crystal; symmetry; observed; functional; result
copper(II) hexafluorotitanate; P-1, no. 2; -; r2SCAN+U; largest local spin moment inside an integration sphere 0.84 μB
calcium manganese iridium silicide (Ca2MnIr4Si3); P-4m2, no. 115; -; r2SCAN meta-GGA; largest local spin moment inside an integration sphere 3.52 μB
strontium manganese tantalum oxide (Sr2MnTaO6); I4/mmm, no. 139; -; r2SCAN+U; largest local spin moment inside an integration sphere 3.29 μB
Ti6NbBi intermetallic; Amm2, no. 38; -; r2SCAN meta-GGA; "largest local spin moment inside an integration sphere 1.00 μB; stabilization energy of the best altermagnetic state over the best competing magnetic state -17 meV per magnetic atom"
manganese chromium tantalum oxide (MnCr2TaO8); Cmmm, no. 65; -; r2SCAN+U; largest local spin moment inside an integration sphere 2.55 μB
strontium lanthanum iron oxide (SrLaFeO4); I4mm, no. 107; SrLaFeO4 (K2NiF4 type, I4/mmm): ordered moment = 4.96 μB (single crystal, for Fe); r2SCAN+U; largest local spin moment inside an integration sphere 3.86 μB
Ba3TiMo2O9; C2; -; r2SCAN+U; "largest local spin moment inside an integration sphere 1.04 μB; stabilization energy of the best altermagnetic state over the best competing magnetic state -62 meV per magnetic atom"
tetragonal magnesium manganite; -; -; r2SCAN+U; "largest local spin moment inside an integration sphere 3.33 μB; mean spin-splitting energy over the uppermost 1 eV of the occupied bands 0.078 eV; mean spin splitting ⟨ΔEs⟩ of the empty bands (lowest 1 eV) 0.008 eV"
Cu3O2F2; P2_1/c, no. 14; -; r2SCAN+U; "largest local spin moment inside an integration sphere 0.71 μB; stabilization energy of the best altermagnetic state over the best competing magnetic state -2.2 meV per magnetic atom"
cesium plutonium selenide (Cs2Pu3Se6); C2/m, no. 12; -; r2SCAN+rVV10; largest local spin moment inside an integration sphere 4.62 μB
Ti5CoSb3; P63/mcm; -; r2SCAN meta-GGA; "largest local spin moment inside an integration sphere 1.46 μB; mean spin-splitting energy over the uppermost 1 eV of the occupied bands 0.064 eV; mean spin splitting ⟨ΔEs⟩ of the empty bands (lowest 1 eV) 0.057 eV; largest transport spin polarization 0.0 %"
SrIr3Cu2 intermetallic; P6/mmm, no. 191; -; r2SCAN meta-GGA; largest local spin moment inside an integration sphere 0.42 μB
Zr4MoCu3 intermetallic; P4/mmm, no. 123; -; r2SCAN meta-GGA; largest local spin moment inside an integration sphere 0.43 μB
FrAgPuSe3; Cmcm; -; r2SCAN+rVV10; "largest local spin moment inside an integration sphere 4.29 μB; stabilization energy of the best altermagnetic state over the best competing magnetic state -20 meV per magnetic atom"
Mn2Fe; I4/mmm; -; r2SCAN meta-GGA; largest local spin moment inside an integration sphere 3.31 μB
Gd2Zr2O5Se2; I4/mmm, no. 139; -; r2SCAN meta-GGA; largest local spin moment inside an integration sphere 6.93 μB
thallium yttrium uranium selenide (Tl3Y2USe6); C2/m, no. 12; -; r2SCAN+rVV10; largest local spin moment inside an integration sphere 2.64 μB
SrGeIrO6; P-31c, no. 163; -; r2SCAN meta-GGA; largest local spin moment inside an integration sphere 1.08 μB
rubidium lithium plutonium telluride (Rb2Li2PuTe4); C2/m, no. 12; -; r2SCAN+rVV10; largest local spin moment inside an integration sphere 4.57 μB
Mg2MnRh3; Cmmm; -; r2SCAN meta-GGA; largest local spin moment inside an integration sphere 3.74 μB
copper chromium chloride (Cu2CrCl6); P-1, no. 2; -; r2SCAN+U+rVV10; largest local spin moment inside an integration sphere 2.72 μB